Computed values

Formula  Space group  Method  Magnetic moment [μB per atom]
orthorhombic ThNa2S3  Immm  HSEsol  0.0